DFT results

ZrCoBi(110)/In4Te3(010) by r²SCAN+rVV10 -> separation work 1.36 J/m^2, shortest nearest-neighbor distance across the interface 2.49 angstrom, interface dipole Δ -0.284 eV
ZnSe (space group F-43m), migration of the Zr interstitial, zinc-blende, 1+ charge state, unpaired electrons: 3 by DFT-r2SCAN (remark: The search reached its limit of time before it had tried every likely hop, so a lower path is likelier than usual; If the spin changes on the way, to 1 unpaired electrons, the barrier in r2SCAN could be as low as 0.78 eV) -> migration barrier in all three dimensions 1.61 eV